| formula | space group | method | unit-cell volume [Å³] | number of atoms in the cell |
|---|---|---|---|---|
| HfPd2Ni | I4/mmm | PET-OMat-S (machine-learned potential) | 121.6 | 8 |